DFT results

Cr$_2$Cu$_2$SrBaAs$_4$ (C222) by SevenNet-l3i5 (machine-learned potential) -> unit cell volume 425.8 Å³, number of formula units Z 2, volume per atom 21.29 Å³
chalcopyrite CuInSe2 (I-42d) by r2SCAN -> unit cell volume (Z = 4) 393.3 Å³
GaPd$_2$Ti$_2$Sb (Ama2) by PET-OMat-S (machine-learned potential) -> unit cell volume (48 atoms) 907.0 Å³
Mo$_2$W$_3$Si$_{10}$ (C2/m) by r2SCAN -> unit cell volume 402.4 Å³, number of formula units Z 2
TaAgK$_2$S$_4$ (Fddd) by PET-OMat-S (machine-learned potential) -> unit cell volume 1867 Å³, number of atoms in the cell 64
Hg$_2$YNaO$_4$ (R-3m) by r2SCAN -> unit cell volume (hexagonal axes) 411.4 Å³, number of atoms in the cell 24
C$_{38}$H$_{40}$Cl$_6$N$_6$O$_2$S$_2$ (P-1) by PET-OMAD-S+D3(BJ) (machine-learned potential) -> unit cell volume (94 atoms) 970.2 Å³
Ba3CaTiWO9 (P63mc) by HSE06 -> unit cell volume (30 atoms) 448.5 Å³, volume per atom 14.95 Å³
SnZrCl$_8$ (P2) by PET-OMAD-S+D3(BJ) (machine-learned potential) -> unit cell volume 254.9 Å³, number of atoms in the cell 10, volume per atom 25.49 Å³
RuTiSr$_2$O$_6$ (P4/mmm) by SevenNet-l3i5 (machine-learned potential) -> unit cell volume (Z = 1) 123.7 Å³, volume per atom 12.37 Å³
Sr2NiF6 (P-3m1) by r2SCAN -> unit cell volume (Z = 1) 113.3 Å³, volume per atom 12.59 Å³
CdGeTeO$_6$ (P312) by r2SCAN -> unit cell volume (9 atoms) 108.0 Å³
Ga$_4$YN$_5$ (Cmc2$_1$) by r2SCAN -> unit cell volume (160 atoms) 1944 Å³, volume per atom 12.15 Å³
Mg$_2$SiGeO$_6$ (Cm) by PBEsol -> unit cell volume 193.3 Å³, number of atoms in the cell 20
ordered Ba$_{0.5}$Ca$_{0.5}$Si$_2$ (I-4m2) by SOGGA -> unit cell volume (12 atoms) 263.0 Å³
Co$_4$V$_3$TiCaNaSb$_6$ (Pm) by r2SCAN -> unit cell volume 315.0 Å³, number of formula units Z 1